First-principles data

According to r2SCAN+rVV10, monoclinic potassium chlorate has a volume of the unit cell (Z = 2) of 162.8 Å³ and a volume per atom of 16.28 Å³.
According to LDA, V$_2$GaSi (P6$_3$/mmc) has a volume of the unit cell (8 atoms) of 114.8 Å³.
At the rSCAN level, cubic perovskite strontium zirconate shows a volume of the unit cell of 71.19 Å³ and a number of atoms in the cell of 5.
According to r2SCAN+rVV10, YIn2S4 (Imma) has a volume of the unit cell (Z = 4) of 694.1 Å³.
According to r2SCAN, In5Al2N3Sb4 (R3m) has a volume of the unit cell (hexagonal axes, Z = 3) of 1024 Å³.
At the PBE level, CZTSe (Aem2) shows a volume of the unit cell (32 atoms) of 775.8 Å³.
At the PBE level, Hf$_2$Pd (I4/mmm) shows a volume of the unit cell (Z = 2) of 117.1 Å³.
According to PBE+D3(BJ), NbWSe$_3$S (Cm) has a volume of the unit cell (Z = 4) of 470.3 Å³.
At the PET-OMat-S (machine-learned potential) level, Ti$_5$Ru (Cmmm) shows a volume of the unit cell (Z = 2) of 196.3 Å³.
According to r2SCAN, Ta3Nb2Ag (P4/mmm) has a volume of the unit cell (Z = 1) of 107.6 Å³.
According to r2SCAN+rVV10, Hf$_2$P$_3$S (P4/nmm) has a volume of the unit cell (Z = 2) of 196.7 Å³.
According to HISS, CaGe2O5 (P-1) has a volume of the unit cell of 179.8 Å³ and a number of atoms in the cell of 16.
At the PET-OMAD-S (machine-learned potential) level, Be$_5$Zr (P6/mmm) shows a volume of the unit cell (6 atoms) of 61.47 Å³ and a volume per atom of 10.24 Å³.
According to PBEsol, PtNiSi (F$\bar{4}$3m) has a volume of the unit cell (Z = 4) of 164.4 Å³.
According to vdW-DF-cx, RuPdO$_2$ (R$\bar{3}$m) has a volume of the unit cell (hexagonal axes, Z = 3) of 135.6 Å³ and a volume per atom of 11.30 Å³.
According to PBEsol, cesium hexafluoroiodate(V) (R$\bar{3}$m) has a volume of the unit cell (hexagonal axes, 24 atoms) of 494.3 Å³.